First-principles data

Pt6Cu5B (space group Immm); r2SCAN meta-GGA; DOS at the Fermi level (SOC included) 0.48 per eV per atom; cohesive energy including spin-orbit coupling 4.82 eV per atom
CaLa2CBi (space group P4/mmm); r2SCAN+rVV10; main component Vzz of the EFG tensor at Ca -9.77 ×10²¹ V/m²; EFG asymmetry parameter η at the Ca site 0.00; absolute value of eQV_zz/h at the calcium nucleus 9.64 MHz; frequency of the uppermost Ca NQR line 2.07 MHz; main component Vzz of the EFG tensor at La -39.3 ×10²¹ V/m²; EFG asymmetry parameter η at the La site 0.00